r2SCAN meta-GGA run on gallium nitride, F_N–Si_Ga finished: pair binding energy (positive means attraction) for F_N²⁺ + Si_Ga⁺ ⇌ (F_N-Si_Ga)³⁺ = -1.35 eV, pair binding energy (positive means attraction) for F_N⁰ + Si_Ga⁺ ⇌ (F_N-Si_Ga)⁺ = -0.15 eV
r2SCAN meta-GGA run on Pt6InBi (P4/mmm) finished: position of the reflectivity dip = 550 nm, reflectivity at the dip = 59 %